DFT results

KAgPb$_{2}$I$_{6}$ (#146) by r2SCAN+rVV10 → mean Bader basin volume V$_{Bader}$ of K 21.9 Å^3, mean Bader basin volume V$_{Bader}$ of Ag 21.4 Å^3, mean Bader basin volume V$_{Bader}$ of Pb 27.3 Å^3, mean Bader basin volume V$_{Bader}$ of I 51.0 Å^3
C$_{8}$H$_{8}$Cl$_{4}$N$_{4}$Zn (#63) by r2SCAN+rVV10 → mean Bader basin volume V$_{Bader}$ of Zn 12.2 Å^3, mean Bader basin volume V$_{Bader}$ of C 9.0 Å^3, mean Bader basin volume V$_{Bader}$ of N 13.7 Å^3, mean Bader basin volume V$_{Bader}$ of H 3.9 Å^3, mean Bader basin volume V$_{Bader}$ of Cl 31.6 Å^3
NaAc$_{4}$AuO$_{8}$ (#65) by r²SCAN → mean Bader basin volume V$_{Bader}$ of Na 8.7 Å^3, mean Bader basin volume V$_{Bader}$ of Au 18.9 Å^3, mean Bader basin volume V$_{Bader}$ of Ac 21.7 Å^3, mean Bader basin volume V$_{Bader}$ of O 14.8 Å^3
ordered Hf$_{0.5}$Ti$_{0.5}$W$_{2}$ (#216) by r²SCAN → mean Bader basin volume V$_{Bader}$ of Hf 14.3 Å^3, mean Bader basin volume V$_{Bader}$ of Ti 11.1 Å^3, mean Bader basin volume V$_{Bader}$ of W 20.2 Å^3
YbCrO$_{3}$ (ytterbium orthochromite) (#62) by r2SCAN+U → mean Bader basin volume V$_{Bader}$ of Yb 11.8 Å^3, mean Bader basin volume V$_{Bader}$ of Cr 7.4 Å^3, mean Bader basin volume V$_{Bader}$ of O 11.4 Å^3
V2RuPt2 (C2/m) by r²SCAN → mean Bader basin volume V$_{Bader}$ of V 9.5 Å^3, mean Bader basin volume V$_{Bader}$ of Ru 15.6 Å^3, mean Bader basin volume V$_{Bader}$ of Pt 18.1 Å^3
Mn$_{2}$AlO$_{6}$ (#162) by r2SCAN+U → mean Bader basin volume V$_{Bader}$ of Mn 6.4 Å^3, mean Bader basin volume V$_{Bader}$ of Al 3.3 Å^3, mean Bader basin volume V$_{Bader}$ of O 10.9 Å^3
BaSr$_{2}$Ag (#62) by r²SCAN → mean Bader basin volume V$_{Bader}$ of Ba 43.5 Å^3, mean Bader basin volume V$_{Bader}$ of Sr 38.8 Å^3, mean Bader basin volume V$_{Bader}$ of Ag 61.0 Å^3
BaCaGa$_{4}$O$_{8}$ (#44) by r²SCAN → mean Bader basin volume V$_{Bader}$ of Ba 24.6 Å^3, mean Bader basin volume V$_{Bader}$ of Ca 12.2 Å^3, mean Bader basin volume V$_{Bader}$ of Ga 8.8 Å^3, mean Bader basin volume V$_{Bader}$ of O 15.4 Å^3
Ti$_{5}$Sn$_{3}$O (#193) by r²SCAN → mean Bader basin volume V$_{Bader}$ of Ti 11.7 Å^3, mean Bader basin volume V$_{Bader}$ of Sn 26.8 Å^3, mean Bader basin volume V$_{Bader}$ of O 10.9 Å^3
SrYFe2O6 (Pmn21) by r2SCAN+U → mean Bader basin volume V$_{Bader}$ of Sr 14.7 Å^3, mean Bader basin volume V$_{Bader}$ of Y 12.4 Å^3, mean Bader basin volume V$_{Bader}$ of Fe 7.1 Å^3, mean Bader basin volume V$_{Bader}$ of O 12.1 Å^3
BaPd$_{3}$As (#129) by r²SCAN → mean Bader basin volume V$_{Bader}$ of Ba 23.9 Å^3, mean Bader basin volume V$_{Bader}$ of Pd 20.4 Å^3, mean Bader basin volume V$_{Bader}$ of As 18.7 Å^3